Simulation summary

Task: estimate the r2SCAN+SOC result for layered LiCrO2 [R-3m].
Answer: MAE/V 0.19 MJ/m³ and magnetocrystalline anisotropy energy 0.042 meV per magnetic atom